Simulation summary

formula; symmetry; theory; result
CuP₂; P2₁/c; PBE; "volume of the unit cell 197.3 Å³; number of atoms in the cell 12"
LuYRu₂Si₂; P4mm; HSE06; cell volume V (Z = 1) 112.2 Å³